Calculated properties

compound & symmetry & theory & result \\
\hline
BiNiY$_{2}$O$_{7}$ & Imma, #74 & PBE+U & unit cell volume 569.4 Å³; number of atoms in the cell 44 \\
GaMgY & P$\bar{6}$2m, #189 & r²SCAN & unit cell volume (Z = 3) 202.4 Å³; volume per atom 22.49 Å³ \\
PdPt$_{3}$GeSi$_{3}$ & Pm, #6 & MACE-MPA-0 (machine-learned potential) & unit cell volume 123.7 Å³; number of formula units Z 1 \\
Al$_{6}$As$_{5}$P & Cm, #8 & GFN1-xTB (tight binding) & unit cell volume (24 atoms) 518.0 Å³; volume per atom 21.58 Å³ \\